Task: estimate the r2SCAN meta-GGA result for Ta2RhPt (I4/mmm).
Answer: Im ε_inter at ħω = 3 eV 16 and Im ε_inter at ħω = 5 eV 13

Task: estimate the a learned potential result for amorphous silicon lanthanum titanium oxide (La/(Si+La+Ti) = 0.46, Ti/(Si+La+Ti) = 0.05).
Answer: density 4.406 g/cm³, atomic density 67.845 atoms/nm³ and mean cationic coordination number 5.566

Task: estimate the r²SCAN+U result for manganosite (manganese(II) oxide).
Answer: occupation n_3d per Mn atom 5.2, DOS-weighted average of E − E_VBM over occupied Mn 3d states -2.55 eV, occupation n_2p per O atom 5.3 and DOS-weighted average of E − E_VBM over occupied O 2p states -3.73 eV

Task: estimate the r2SCAN meta-GGA result for Y₂Zn₃ intermetallic (Immm, #71).
Answer: Drude plasma frequency 4.10 eV, rms band velocity at the Fermi level 4.20 ×10⁵ m/s, λ × ρ0 13.3 ×10⁻¹⁶ Ω m², minimum plasma frequency 2.94 eV, largest principal plasma frequency 5.15 eV and electrical resistivity times electron mean free path (ρ·λ) for transport along the best axis 8.24 ×10⁻¹⁶ Ω m²

Task: estimate the r2SCAN meta-GGA result for ordered Ga₀.₆Al₀.₄P₀.₆As₀.₄ (Imm2, #44) (on the lattice of In3Al2P3As2).
Answer: minimum optical phonon frequency ω_min at the Γ point (imaginary modes negative) 67.22 cm⁻¹

Q: What does r2SCAN meta-GGA give for samarium zirconium fluoride (SmZrF₇) (P2₁, #4)?
A: The largest longitudinal component of the piezoelectric stress tensor in any direction is 0.27 C/m2, the maximum thickness-mode electromechanical coupling coefficient k_t² is 0.7 %, the maximum e31,f is 0.12 C/m2 and the (e31,f²/ε)_max is 0.23 GPa.

Q: What does Boltzmann equation in PET-MAD, on a structure that the potential relaxed and DFT didn't give for HgGe₂Te₅ (C222₁, #20) (temperature: 300)?
A: The mean lattice thermal conductivity κL at 300 K (BTE, machine learning potential) is 0.94 W m⁻¹ K⁻¹, the maximum directional lattice thermal conductivity κ_lat at T = 300 K (BTE with MLIP force constants) is 1.08 W m⁻¹ K⁻¹, the lattice thermal conductivity along the least conductive direction at 300 K (BTE, machine-learned potential) is 0.74 W m⁻¹ K⁻¹, the κL,max/κL,min at 300 K (MLIP, BTE) is 1.45, the direction-averaged LTC in the isotopically pure limit at 300 K (MLP-based phonon BTE) is 0.96 W m⁻¹ K⁻¹ and the average phonon linewidth-to-frequency ratio at 300 K from the Boltzmann transport equation with a machine-learned interatomic potential is 2.30 %.

Task: estimate the r²SCAN+U+rVV10 result for ZrGeO₃ (R-3, #148).
Answer: compression modulus 43 GPa

Task: estimate the r2SCAN meta-GGA result for CaAlSiN₃ (CASN) (P2₁, #4).
Answer: largest electro-optic tensor element rij 0.87 pm/V, (n³r)_max 7.98 pm/V and largest electro-optic n³r normalised to the permittivity along the field 0.72 pm/V

Task: estimate the r2SCAN meta-GGA result for the (100) facet of Ba₂Si₃O₈ (dibarium trisilicate) (P2₁, #4) (terminated by O over Ba, from the bulk band edges).
Answer: valence band maximum below the vacuum level 6.40 eV

Q: What does r²SCAN+rVV10 give for barium silver telluride (BaAg₆Te₄) (Cm, #8)?
A: The energy above hull (E_hull) is 79 meV atom⁻¹, the cohesive energy (E_coh) is 3.22 eV per atom, the density is 7.25 g/cm³ and the formation energy with SOC is -0.376 eV per atom.

Q: What does r2SCAN meta-GGA give for SrNi₂Rh₃ intermetallic (P6/mmm, #191)?
A: The spectral width of the indefinite-permittivity range is 0.00 eV and the average interband ε₂ between 800 and 2500 nm is 55.

Task: estimate the r2SCAN meta-GGA result for Sr₃AlHO₄ (I4/mcm, #140) (at 300 K).
Answer: phonon frequency at 50% of cumulative κ_lat (grain size 100 nm) 115 cm⁻¹ and phonon frequency at 90% of cumulative κ_lat (grain size 100 nm) 414 cm⁻¹

Q: What does r2SCAN meta-GGA give for zirconium aluminum carbide (Zr₄AlC₃) (P6₃/mmc, #194)?
A: The modulus of elasticity in shear is 125 GPa and the tensile modulus is 298 GPa.

Q: What does r²SCAN+rVV10 give for potassium thorium chloride (K₂ThCl₆) (P2₁/c, #14)?
A: The Bader partial charge averaged over K sites is 0.87 e, the Bader partial charge averaged over Th sites is 2.60 e and the Bader partial charge averaged over Cl sites is -0.72 e.

Q: What does r²SCAN with HSE06 band edges give for aluminum incorporated on the tin sublattice in cadmium tin fluoride (CdSnF₆) (R-3, #148) (in the growth that favours it most) (remark: further charges may be stable)?
A: The formation energy at the VBM for charge state +1 is 1.61 eV and the formation energy at the VBM for charge state -1 is 3.94 eV.

Q: What does BEEF-vdW give for VIr3 (Pm-3m) (remark: without LO-TO splitting)?
A: The highest optical phonon frequency at Γ is 176 cm⁻¹.

Task: estimate the DFT (PBEsol) result for ordered Cs₀.₅Na₀.₅MgP (P4mm, #99).
Answer: effective mass of electrons 0.19 m_0

Q: What does r2SCAN meta-GGA give for Cs₆Na₃Ir₃O₂Cl₁₆ (P-1, #2) (far pair) (remark: doubtful)?
A: The theoretical maximum bandgap in the neighbourhood of the Fermi energy is 0.710 eV.

Q: What does HSE06 hybrid DFT give for a neutral Ba interstitial in BaAu2O2 (I41/amd) (30-atom cell)?
A: The maximum displacement of a host atom from its unrelaxed position is 1.350 angstrom.

Task: estimate the DFT (PBEsol) result for MgZnAl intermetallic (Cmcm, #63) (remark: without LO-TO splitting).
Answer: highest optical phonon frequency at Γ 345 cm⁻¹

Q: What does r2SCAN meta-GGA give for erbium tungsten carbide (ErWC₂) (Pnma, #62)?
A: The single-crystal elastic constant C44 is 128 GPa, the single-crystal elastic constant C55 is 145 GPa and the single-crystal elastic constant C66 is 132 GPa.

Q: What does r²SCAN+rVV10 give for Ba2AuHfSe5 (Cmc21)?
A: The formation energy is -1.56 eV per atom.

Q: What does r2SCAN meta-GGA give for magnesium incorporated on the gallium sublattice paired with interstitial lithium in ZB gallium arsenide?
A: The association energy (positive means attraction) for (Mg_Ga-Liᵢ)⁰ formed from Mg_Ga⁻ + Liᵢ⁺ is 0.35 eV.

Task: estimate the r²SCAN+U result for potassium iron molybdenum oxide (KFeMo₂O₈) (C2/c, #15).
Answer: O vacancy formation energy E_vac at the surface 3.11 eV

Task: estimate the r2SCAN meta-GGA result for CuHg2AlS4 (I-42m).
Answer: minimum optical phonon frequency ω_min at the Γ point (imaginary modes negative) 41.68 cm⁻¹

Task: estimate the PET-OMat-S (machine-learned potential) result for Sn3Ge3Si2 (Pmm2).
Answer: mean atomic volume 27.4 A^3/atom

Task: estimate the strained cells' levels (r²SCAN, without spin-orbit coupling) result for Sr2PtAs2 (Cmc21) (temperature: 600, bands: hse06, carriers: holes, doping: 19).
Answer: hole deformation potential Ξh 1.8 eV

Task: estimate the revPBE+D3 result for AlTi₄N₃ MAX phase.
Answer: polycrystalline shear modulus G 171 GPa, polycrystalline elastic modulus E 408 GPa, aggregate Poisson's ratio 0.191, elastic modulus C11 445 GPa, elastic modulus C12 110 GPa and elastic modulus C13 116 GPa
In experiments on it, the shear modulus is 127 GPa (polycrystal, less than 1 vol% TiN), the Young's modulus is 310 GPa (polycrystal, less than 1 vol% TiN) and the Poisson's ratio is 0.22.

Task: estimate the r²SCAN+rVV10 result for Sn3Sb (P4/mmm).
Answer: intensity reflection coefficient at 450 nm 88 %, intensity reflection coefficient at 550 nm 89 %, intensity reflection coefficient at 633 nm 89 % and intensity reflection coefficient at 650 nm 89 %

Task: estimate the r2SCAN meta-GGA result for potassium copper vanadium selenide (KCu₂VSe₄) (Ama2, #40).
Answer: occupation n_4p per Se atom 4.7 and DOS-weighted average of E − E_VBM over occupied Se 4p states -3.02 eV

Q: What does r²SCAN+rVV10 with HSE06 band edges give for Ta(110) on KBr(110) (rock salt structure)?
A: The n-SBH is 1.71 eV.